Calculated properties

When Co3InN [Pm-3m, cubic] is calculated with PET-OMat-S (machine-learned potential), the conventional cell volume (Z = 1) is 57.13 Å³.

We ran PBEsol on BaAs3 [P21/c] and found that its conventional cell volume (16 atoms) is 442.5 Å³.

When Ga2InN3 [P3m1, trigonal] is calculated with PBEsol, the conventional cell volume is 76.11 Å³ and the number of formula units Z is 1.

We ran HISS on VPd7 [I4/mmm, tetragonal] and found that its conventional cell volume (Z = 2) is 232.5 Å³ and its volume per atom is 14.53 Å³.

When CrV2S4 [P-1] is calculated with PBEsol, the conventional cell volume (Z = 1) is 100.5 Å³.

We ran PBEsol on Ge4SnSe2Te3 [R-3m] and found that its conventional cell volume (hexagonal axes) is 749.0 Å³ and its number of formula units Z is 3.

When La2MoFePb2 [P-4m2, tetragonal] is calculated with SevenNet-0 (machine-learned potential), the conventional cell volume (Z = 1) is 154.6 Å³.

When Zn3CrO6 [R3, rhombohedral] is calculated with r²SCAN, the conventional cell volume (hexagonal axes, 30 atoms) is 318.0 Å³.

When YNaSSe [Cmmm, orthorhombic] is calculated with r²SCAN, the conventional cell volume is 383.4 Å³ and the number of formula units Z is 4.

We ran r²SCAN+rVV10 on Li4OsO6 [C2/m, monoclinic] and found that its conventional cell volume is 202.4 Å³ and its number of formula units Z is 2.

We ran r²SCAN+rVV10 on Nb3SI3Cl4 [P3m1, trigonal] and found that its conventional cell volume (11 atoms) is 287.8 Å³.

We ran r²SCAN on Cs2LiGaH4F2 [C2/m, monoclinic] and found that its conventional cell volume is 327.8 Å³, its number of formula units Z is 2 and its volume per atom is 16.39 Å³.

When Ni4Nb2O9 [Pbcn, orthorhombic] is calculated with PBEsol, the conventional cell volume (60 atoms) is 613.8 Å³.

When Sc2GeSe [P3m1, trigonal] is calculated with PBEsol, the conventional cell volume (8 atoms) is 161.6 Å³.

When SrGaAl2As [P3m1, trigonal] is calculated with SevenNet-l3i5 (machine-learned potential), the conventional cell volume (5 atoms) is 120.4 Å³.

We ran PBE on lithia [Fm-3m, cubic] and found that its conventional cell volume is 99.06 Å³ and its number of atoms in the cell is 12.

We ran r²SCAN on MgMnPt2 [I4/mmm, tetragonal] and found that its conventional cell volume is 121.1 Å³ and its number of formula units Z is 2.

When ordered Mg0.5Cd0.25Zn0.25O [P-4m2, tetragonal] is calculated with PET-OMat-S (machine-learned potential), the conventional cell volume (8 atoms) is 106.8 Å³ and the volume per atom is 13.36 Å³.

When FePd6Zn5 [C2/m, monoclinic] is calculated with r²SCAN, the conventional cell volume (24 atoms) is 334.3 Å³ and the volume per atom is 13.93 Å³.

When PdAu2 [Immm, orthorhombic] is calculated with r²SCAN, the conventional cell volume (Z = 2) is 99.54 Å³ and the volume per atom is 16.59 Å³.

When HgGaSSe [P6_3mc, hexagonal] is calculated with r²SCAN+D3(BJ), the conventional cell volume (Z = 2) is 189.1 Å³.

When Cu2MgSiSe2S2 [Fmm2] is calculated with r²SCAN, the conventional cell volume (Z = 4) is 645.4 Å³ and the volume per atom is 20.17 Å³.

We ran r²SCAN on Ba3Sb2P4 [C2/c, monoclinic] and found that its conventional cell volume (Z = 4) is 1162 Å³.

When In31SnN32 [Pm-3m, cubic] is calculated with r²SCAN, the conventional cell volume (Z = 1) is 810.9 Å³ and the volume per atom is 12.67 Å³.